formula & symmetry & system & theory & remark & result \\
\hline
ScTaN2 & R-3m & - & r2SCAN & - & formation energy -1.7 eV per atom \\
Ca2Rh2InSn3 intermetallic & #8 & Sn-119 Moessbauer spectrometry & r2SCAN & - & mean isomer shift against CaSnO3 or SnO2 1.81 mm/s \\
lanthanum cobalt hydride LaCoH6 & #166 & - & r2SCAN & - & nearest neighbours (Co–H) 1.52 Å; nearest neighbours (La–H) 2.51 Å \\
TiRuPdGa intermetallic & #119 & at the lattice parameters of ZrRuPdGa & rSCAN & - & density of states within about 0.2 eV of the Fermi level 0.339 states/eV per atom; mean Fermi velocity 5.445 10⁵ m/s \\
francium technetium chloride Fr2TcCl6 & #225 & temp. 300 K & r2SCAN+rVV10 & - & frequency below which heat is carried in 100 nm grains (50%) 28 cm-1; frequency below which heat is carried in 100 nm grains (90%) 52 cm-1 \\
TiN(001) on Li3PO4(010) (lithiophosphate structure) & - & - & r2SCAN+rVV10 & this method failed a lab check: a work of adhesion's change between two substrates & work of separation 0.63 J/m²; work of adhesion (at most twice the metal's surface energy) 0.63 J/m²; contact angle 130 degrees \\
tungsten molybdenum sulfide WMoS4 & #187 & missing W atom, defect formation energy minimized over growth conditions & r2SCAN+rVV10 with HSE06 band edges & - & formation energy with Fermi level at valence band top (charge +2) 5.06 eV; formation energy with Fermi level at valence band top (charge +1) 4.16 eV; formation energy with Fermi level at valence band top (charge 0) 4.08 eV; formation energy with Fermi level at valence band top (charge -1) 4.51 eV; formation energy with Fermi level at valence band top (charge -2) 5.53 eV; formation energy with Fermi level at valence band top (charge -3) 6.98 eV \\
NH6CuSe2O6Cl & #62 & - & r2SCAN+U & - & quadrupole coupling size (Cl) 5.54 MHz; highest NQR line (Cl) 3.02 MHz \\
silver gallium aluminum oxide Ag2GaAlO4 & #164 & p-type transport & r2SCAN + SOC & - & highest power factor over relaxation time (300 K) 48 ×10¹⁰ W/(m K² s); highest power factor over relaxation time (600 K) 80 ×10¹⁰ W/(m K² s); highest power factor over relaxation time (900 K) 100 ×10¹⁰ W/(m K² s) \\
La21Fe8C12Bi7 & #225 & - & r2SCAN & - & states at the Fermi level 0.47 per eV per atom \\
C2/m In2Ge2O7(010) covered by Fm-3m TiC(100) & - & - & r2SCAN+rVV10 & - & shortest distance across 2.10 Å; interface dipole -0.47 eV \\
Ti(0001) on BaF2(111) (fluorite structure) & - & - & r2SCAN+rVV10 & this method failed a lab check: a work of adhesion's change between two substrates & work of separation 0.970 J/m²; work of adhesion (at most twice the metal's surface energy) 0.968 J/m²; contact angle 127 degrees \\
Sr2CaAu intermetallic & #63 & - & r2SCAN & - & field gradient Vzz (Sr) 1.63 ×10²¹ V/m²; field gradient's asymmetry (Sr) 0.44; quadrupole coupling size (Sr) 12.0 MHz; highest NQR line (Sr) 1.97 MHz; field gradient Vzz (Ca) 1.97 ×10²¹ V/m²; field gradient's asymmetry (Ca) 0.44 \\
GaTeCl & #58 & scheme: MBD-FI, parts: layers & HSE06 without dispersion (on r2SCAN+rVV10's structures) & - & exfoliation energy in HSE06 without a dispersion term -0.9 meV/Å² \\
mercury cadmium sulfide Hg3CdS4 & #31 & vanadium on the Cd site & r2SCAN+rVV10 with HSE06 band edges & further charges may be stable & transition level above valence band (+3/+2) 0.28 eV; transition level below conduction band (+3/+2) 0.61 eV; transition level above valence band (+2/+1) 0.33 eV; transition level below conduction band (+2/+1) 0.56 eV \\
scandium copper sulfide Sc4CuS2 & #166 & - & r2SCAN & the magnetic order is undecided & largest atomic moment 0.12 μB; magnetisation 0.02 T; size of the spin polarisation at Fermi level 24 %; lead of parallel spins over the best other order 2 meV per magnetic atom \\
Ba5MgAu2 intermetallic & #140 & - & r2SCAN & - & formation energy -0.4 eV per atom \\
Hf3GeO8 & #121 & (110) face & r2SCAN & - & surface energy 1.6 J/m² \\
AlGaMnSmGe & #129 & - & r2SCAN & - & bulk modulus 84 GPa \\
CoZn13 intermetallic & #12 & (001) face, outermost layer Zn, subsurface 2 Zn & r2SCAN & - & work function 4.2 eV \\
zirconium tantalum gallium carbide ZrTaGaC & #164 & - & LAK & - & reflectance at 589 nm 45.27 %; refractive index at 589 nm 3.320; extinction coefficient at 589 nm 2.367; refractive index at 193 nm 1.998; extinction coefficient at 193 nm 2.166 \\
Rb2Zn(N3)4 & Pca21 & - & r2SCAN & - & bulk over shear modulus 2.09; longitudinal sound speed 3.11 km/s; transverse sound speed 1.68 km/s; mean sound speed 1.88 km/s; Debye temperature 219 K; minimum lattice thermal conductivity 0.55 W/(m K) \\
indium tin selenide InSnSe3 & #2 & - & r2SCAN+rVV10 & - & volume 28 Å³ per atom \\
HgCd2SeS2 & Cmc21 & - & HSE06 + SOC & - & undoped conductivity over relaxation time (a, 900 K) 0.0014 ×10¹⁸ per Ω m s; undoped conductivity over relaxation time (b, 900 K) 0.0013 ×10¹⁸ per Ω m s; undoped conductivity over relaxation time (c, 900 K) 0.0014 ×10¹⁸ per Ω m s \\
Ca2NF (calcium nitride fluoride) & #227 & S on the F site & r2SCAN with HSE06 band edges & further charges may be stable & transition level above valence band (0/-1) 0.78 eV; transition level below conduction band (0/-1) 2.21 eV \\
CaRhZn intermetallic & #62 & - & r2SCAN & - & states at the Fermi level 0.41 per eV per atom \\
Ba3CaS4 & Cmmm & - & r2SCAN & - & density 3.929 g/cm³; mean distance to the nearest neighbour 3.072 Å; lattice constant a 8.860 Å; lattice constant b 12.51 Å; lattice constant c 4.426 Å; mean distance from the S site to its 6 nearest neighbours 3.132 Å \\
Al6PAs5 & P-4m2 & - & PET-OMat-S (machine-learned potential) & - & shear modulus (Hill average) 40.84 GPa; Young's modulus (Hill average) 102.5 GPa; elastic constant C11 132.3 GPa; elastic constant C12 26.33 GPa; elastic constant C13 50.97 GPa; elastic constant C33 106.6 GPa \\
vanadium tin tantalum oxide VSn2TaO8 & #71 & - & HSE06 & - & largest spin moment on one atom 1.658 μB \\
Ta3W & Cmcm & - & r2SCAN & - & states at the Fermi level 0.89 per eV per atom \\
Sr3Ni6Sb4P2 & Immm & - & r2SCAN & - & nearest neighbours (Ni–P) 2.14 Å; nearest neighbours (Ni–Sb) 2.49 Å; nearest neighbours (Sr–Ni) 3.13 Å \\
indium niobium fluoride InNbF6 & #225 & (100) face, outermost layer F, subsurface InNbF4, from the bulk band edges & HSE06 & - & surface ionization energy 7.6 eV \\